Calculated properties

At the r2SCAN level, BaV2O6·H2O (space group No. 19) shows an isotropic shear modulus of 17.6 GPa, an isotropic Young's modulus of 45.0 GPa, an isotropic Poisson's ratio of 0.277, an elastic constant C11 of 62.2 GPa, an elastic constant C12 of 30.4 GPa and an elastic constant C13 of 23.9 GPa.

According to r²SCAN+rVV10, a film of Al (110) on PbZrO3 (001) (remark: this method failed a lab check: work of separation) has a work of separation of 1.38 J/m².